PdCo2AsTe (P21/m) by SG4 => density of states N(E) averaged over approximately E_F ± 0.2 eV 0.452 states/eV per atom
MoCo2Ti (I4/mmm, tetragonal), 5 GPa by MS0 => density of states N(E) averaged over approximately E_F ± 0.2 eV 1.092 states/eV per atom, mean carrier speed at the Fermi energy 3.425 10⁵ m/s
MnAl (P4/mmm, tetragonal), uniaxial strain ∥ [001]: -2.25% by DFT (LDA) => density of states N(E) averaged over approximately E_F ± 0.2 eV 0.728 states/eV per atom, mean carrier speed at the Fermi energy 3.781 10⁵ m/s, near-E_F spin polarization -37.17 %, maximum atom-resolved spin moment 1.947 Bohr magnetons, total energy per atom referenced to zero strain 1.014 meV atom⁻¹, axial stress under uniaxial loading (tensile positive) -0.835 GPa; vs measured: unstrained MnAl (τ, P4/mmm): ordered moment = 1.94 μB (for Mn)
Ag (Im-3m, cubic) by DFT (LDA) => density of states N(E) averaged over approximately E_F ± 0.2 eV 0.287 states/eV per atom, mean carrier speed at the Fermi energy 13.63 10⁵ m/s
Ca2YCu3 (P4/mmm, tetragonal) by optB88-vdW => density of states N(E) averaged over approximately E_F ± 0.2 eV 0.757 states/eV per atom
MoMnTe4 (P-3m1, trigonal) by MGGAC => density of states N(E) averaged over approximately E_F ± 0.2 eV 0.428 states/eV per atom, near-E_F spin polarization 56.97 %, maximum atom-resolved spin moment 3.658 Bohr magnetons
BaZn2Bi2 (I4/mmm, tetragonal) by BLYP => density of states N(E) averaged over approximately E_F ± 0.2 eV 0.279 states/eV per atom
Zn4SSeTe2 (Pmm2) by vdW-DF-C09 => density of states N(E) averaged over approximately E_F ± 0.2 eV 0.224 states/eV per atom